First-principles data

1. LaMg8Zn4 in No. 139: r2SCAN meta-GGA product of resistivity and electron mean free path along the least favourable axis 25.5 ×10⁻¹⁶ Ω m²
2. URuGa5 in No. 123: r2SCAN meta-GGA product of resistivity and electron mean free path along the least favourable axis 31.5 ×10⁻¹⁶ Ω m²
3. Ti2TaZn2 in No. 139: r2SCAN meta-GGA product of resistivity and electron mean free path along the least favourable axis 37.2 ×10⁻¹⁶ Ω m²
4. Ni5Pd in No. 65: r2SCAN meta-GGA product of resistivity and electron mean free path along the least favourable axis 6.05 ×10⁻¹⁶ Ω m², degree of spin polarization of the current 24 %
5. LaHfSn in No. 129: r2SCAN meta-GGA product of resistivity and electron mean free path along the least favourable axis 167 ×10⁻¹⁶ Ω m², degree of spin polarization of the current 31 %
6. Mg3Ag4Sn2 in No. 12: r2SCAN meta-GGA product of resistivity and electron mean free path along the least favourable axis 20.5 ×10⁻¹⁶ Ω m²
7. CeMg2Ag4 in No. 139: r2SCAN meta-GGA product of resistivity and electron mean free path along the least favourable axis 15.0 ×10⁻¹⁶ Ω m²
8. V4W5 in No. 12: r2SCAN meta-GGA product of resistivity and electron mean free path along the least favourable axis 9.45 ×10⁻¹⁶ Ω m²
9. Y2Pd3Ga9 in C2/c: r2SCAN meta-GGA product of resistivity and electron mean free path along the least favourable axis 26.3 ×10⁻¹⁶ Ω m²
10. BaNi3Si2 in C2/m: r2SCAN meta-GGA product of resistivity and electron mean free path along the least favourable axis 36.9 ×10⁻¹⁶ Ω m²
11. Y3IrPtAgIn3 in P-6: r2SCAN meta-GGA product of resistivity and electron mean free path along the least favourable axis 27.0 ×10⁻¹⁶ Ω m²
12. HfCrP in No. 62: r2SCAN meta-GGA product of resistivity and electron mean free path along the least favourable axis 60.8 ×10⁻¹⁶ Ω m²
13. BaRh(PO4)2 in C2/m: r2SCAN meta-GGA product of resistivity and electron mean free path along the least favourable axis 391 ×10⁻¹⁶ Ω m², degree of spin polarization of the current -100 %
14. NiPt8Cu2 in No. 12: r2SCAN meta-GGA product of resistivity and electron mean free path along the least favourable axis 16.5 ×10⁻¹⁶ Ω m², degree of spin polarization of the current 16 %
15. LaNiPdAs2 in P4/nmm: r2SCAN meta-GGA product of resistivity and electron mean free path along the least favourable axis 40.4 ×10⁻¹⁶ Ω m²
16. CrIr2Zn2 in I4/mmm: r2SCAN meta-GGA product of resistivity and electron mean free path along the least favourable axis 25.9 ×10⁻¹⁶ Ω m²
17. Mg2Pd2Bi in P4/mbm: r2SCAN meta-GGA product of resistivity and electron mean free path along the least favourable axis 16.5 ×10⁻¹⁶ Ω m²
18. SrCa3Au2 in No. 26: r2SCAN meta-GGA product of resistivity and electron mean free path along the least favourable axis 29.9 ×10⁻¹⁶ Ω m²
19. MgCoP in No. 129: r2SCAN meta-GGA product of resistivity and electron mean free path along the least favourable axis 43.0 ×10⁻¹⁶ Ω m²
20. W2Mo5 in No. 12: r2SCAN meta-GGA product of resistivity and electron mean free path along the least favourable axis 8.08 ×10⁻¹⁶ Ω m²
21. VRhSi in No. 62: r2SCAN meta-GGA product of resistivity and electron mean free path along the least favourable axis 31.1 ×10⁻¹⁶ Ω m²
22. Ba4SrAu3 in No. 9: r2SCAN meta-GGA product of resistivity and electron mean free path along the least favourable axis 71.0 ×10⁻¹⁶ Ω m²
23. La2GaGe3 in Fmmm: r2SCAN meta-GGA product of resistivity and electron mean free path along the least favourable axis 23.6 ×10⁻¹⁶ Ω m²
24. ZrNiAu in I4mm: r2SCAN meta-GGA product of resistivity and electron mean free path along the least favourable axis 17.1 ×10⁻¹⁶ Ω m²
25. HfZrCoCu in Amm2: r2SCAN meta-GGA product of resistivity and electron mean free path along the least favourable axis 24.1 ×10⁻¹⁶ Ω m²
26. CeCo2GeN in No. 63: r2SCAN meta-GGA product of resistivity and electron mean free path along the least favourable axis 40.6 ×10⁻¹⁶ Ω m²
27. Sc3ZrRu4 in No. 166: r2SCAN meta-GGA product of resistivity and electron mean free path along the least favourable axis 9.15 ×10⁻¹⁶ Ω m²
28. In3Te4 in No. 12: r²SCAN+rVV10 product of resistivity and electron mean free path along the least favourable axis 121 ×10⁻¹⁶ Ω m²
29. Sr2Mg5Zn3 in No. 36: r2SCAN meta-GGA product of resistivity and electron mean free path along the least favourable axis 36.7 ×10⁻¹⁶ Ω m²
30. La3ScGa2 in Ibam: r2SCAN meta-GGA product of resistivity and electron mean free path along the least favourable axis 39.4 ×10⁻¹⁶ Ω m², degree of spin polarization of the current 61 %
31. BaPdAsO6 in No. 149: r2SCAN meta-GGA product of resistivity and electron mean free path along the least favourable axis 237 ×10⁻¹⁶ Ω m², degree of spin polarization of the current -98 %
32. Sc3RhPdPtGa3 in No. 174: r2SCAN meta-GGA product of resistivity and electron mean free path along the least favourable axis 20.0 ×10⁻¹⁶ Ω m²